{"compound": "BaCu₃Rh₄O₁₂", "space_group": "#204", "method": "r²SCAN", "magnetic moment [μB per formula unit]": 1.0}
{"compound": "ScSiO₃", "space_group": "#14", "method": "r²SCAN", "magnetic moment [μB per formula unit]": 0.00}
{"compound": "HfOS", "space_group": "P213", "method": "rev-vdW-DF2", "magnetic moment [μB per formula unit]": 0.00}
{"compound": "TcBr₃", "space_group": "#59", "method": "r2SCAN+rVV10", "magnetic moment [μB per formula unit]": 0.00}
{"compound": "FeCoSn", "space_group": "#156", "method": "SOGGA11", "remark": "another spin order may be lower", "magnetic moment [μB per formula unit]": 3.00}
{"compound": "CaHgIn2", "space_group": "I4/mmm", "method": "r²SCAN", "magnetic moment [μB per formula unit]": 0.00}
{"compound": "La₂Sn₂O₅S₂", "space_group": "#139", "method": "r²SCAN", "magnetic moment [μB per formula unit]": 0.00}
{"compound": "Ca₃TeO₆", "space_group": "#148", "method": "r2SCAN+rVV10", "magnetic moment [μB per formula unit]": 0.00}